Within DFT-r2SCAN, VW4Al [C2/m] is found to have a permittivity at 633 nm (ε1) of 8.8 and a permittivity at 633 nm (ε2) of 29.
Ta3VMn4 [P4/mmm] was studied in DFT-r2SCAN, where its permittivity at 633 nm (ε1) equals 9.8 and its permittivity at 633 nm (ε2) equals 27.
Within r²SCAN+rVV10, lanthanum platinum telluride (La3PtTe2) [No. 139] is found to have a permittivity at 633 nm (ε1) of 5.2 and a permittivity at 633 nm (ε2) of 3.8.
barium nickel rhodium germanide (BaNiRhGe2) [No. 119] was studied in DFT-r2SCAN, where its permittivity at 633 nm (ε1) equals -3.3 and its permittivity at 633 nm (ε2) equals 12.
the Ca-Rh-Sn compound CaRh6Sn6 [No. 71] was studied in DFT-r2SCAN, where its permittivity at 633 nm (ε1) equals 1.3 and its permittivity at 633 nm (ε2) equals 17.
the Ca-Ag-In-Ga compound CaAg4In2Ga [No. 166] was studied in DFT-r2SCAN, where its permittivity at 633 nm (ε1) equals -15 and its permittivity at 633 nm (ε2) equals 19.
calcium indium oxide (Ca4In2O) [No. 141] was studied in DFT-r2SCAN, where its permittivity at 633 nm (ε1) equals -0.11 and its permittivity at 633 nm (ε2) equals 20.
Within DFT-r2SCAN, the Y-Sc-Au compound YScAu2 [No. 123] is found to have a permittivity at 633 nm (ε1) of -4.1 and a permittivity at 633 nm (ε2) of 7.9.